| Crystal | Space group | Method | Result |
|---|---|---|---|
| Fr2TiTe3O12 | R-3m | r2SCAN meta-GGA | formation enthalpy -1.69 eV per atom |
| Ti4C2AsSe | P-6m2 | PBEsol+DMFT | calculated electronic band gap 0.00 eV |
| AgCuFeF6 | C2/c | r2SCAN+U | compression modulus 48 GPa |
| Zr3PdPt2In3 | P-62m | r2SCAN meta-GGA | elastic constant C11 236 GPa; elastic constant C12 107 GPa; elastic constant C13 118 GPa; elastic constant C33 175 GPa; elastic constant C44 82.3 GPa |